Calculated properties

Calculations on P6422 TaSi2(0001) on P4/nmm AgLaOS(102) with r2SCAN+rVV10 (remark: this method failed a lab check: work of separation) yield an interface separation energy of 1.58 J/m2.
Calculations on CaMgGe2P4 [I-4] (on the lattice of CaMgSi2P4) with PBEsol yield a calculated VBM–CBM gap of 0.4 eV.
Calculations on TiSb2 on 4H-SiC(0001) with r2SCAN yield an interface energy of 1.90 J/m2.
With r2SCAN+U, we obtain for NiSnF4 [P-1] a net spin moment of 0.0 μB/atom.